First-principles data

ZrSeTe [P3m1, no. 156] / r2SCAN+rVV10 / volume of the conventional unit cell: 254.9 Å³ / number of atoms in the cell: 9 / volume per atom: 28.32 Å³
LaPd$_{2}$PtSi [P4mm, no. 99] / r2SCAN / unit cell volume: 94.30 Å³ / number of formula units Z: 1
Li2Ba2Cd15 [R-3m] / r2SCAN / unit cell volume (hexagonal axes): 1371 Å³ / number of formula units Z: 3
weberite-type Ca$_{2}$Sb$_{2}$O$_{7}$ / r2SCAN / cell volume V: 559.7 Å³ / number of atoms in the cell: 44
Ca$_{2}$VO$_{4}$ [P2$_{1}$/c, no. 14] / r2SCAN+U / cell volume V (28 atoms): 370.7 Å³ / volume per atom: 13.24 Å³
Hf$_{3}$SnTe$_{4}$ [I4mm, no. 107] / r2SCAN+rVV10 / unit-cell volume (16 atoms): 422.5 Å³
NaLa2TaS5O [P1] / r2SCAN / unit cell volume: 224.4 Å³ / number of atoms in the cell: 10 / volume per atom: 22.44 Å³
Cd$_{2}$BO$_{3}$F [R$\bar{3}$c, no. 167] / r2SCAN / volume of the conventional unit cell (hexagonal axes): 867.1 Å³ / number of formula units Z: 6